Computed values

With PET-OMat-S (machine-learned potential), we obtain for orthorhombic Sn3Ge2 (No. 44) a volume of the conventional unit cell of 627.7 Å³ and a number of atoms in the cell of 20.
With DFT (r2SCAN), we obtain for cubic GeC7 (No. 215) a volume of the conventional unit cell (Z = 1) of 57.12 Å³.
Calculations on rhombohedral IrCo (No. 166) with DFT (r2SCAN) yield a volume of the conventional unit cell (hexagonal axes, Z = 3) of 76.96 Å³.
With DFT (r2SCAN), we obtain for Sr3YAl8 (P3m1) a volume of the conventional unit cell (Z = 1) of 271.5 Å³.
With MACE-MPA-0 (machine-learned potential), we obtain for rhombohedral TiIn2AlO6 (No. 146) a volume of the conventional unit cell (hexagonal axes) of 335.3 Å³ and a number of atoms in the cell of 30.
With PET-OMat-S (machine-learned potential), we obtain for rhombohedral La3Co7Pd2 (No. 166) a volume of the conventional unit cell (hexagonal axes) of 590.6 Å³ and a number of atoms in the cell of 36.
With r2SCAN+rVV10, we obtain for orthorhombic Tl3InCl4 (No. 59) a volume of the conventional unit cell (16 atoms) of 468.2 Å³.
With DFT-PBEsol, we obtain for Hf3NbRu2Zn2 (I4mm) a volume of the conventional unit cell (16 atoms) of 265.9 Å³.
With DFT (r2SCAN), we obtain for orthorhombic Pt3Cu3In2 (No. 47) a volume of the conventional unit cell (Z = 1) of 120.5 Å³.
Calculations on monoclinic Cs3CrBr6 (No. 14) with r2SCAN+U+rVV10 yield a volume of the conventional unit cell (20 atoms) of 769.0 Å³.
With PET-OMat-S (machine-learned potential), we obtain for WMoPt3Al7 (P312) a volume of the conventional unit cell (Z = 1) of 184.0 Å³.
With r2SCAN+rVV10, we obtain for monoclinic Ba2ZnBiN (No. 11) a volume of the conventional unit cell (10 atoms) of 291.6 Å³.